DFT results

| Formula | Space group | Functional | Volume of the unit cell (16 atoms) [Å³] |
|---|---|---|---|
| Si8Ge3C3Sn2 | Pm, #6 | PBEsol | 285.1 |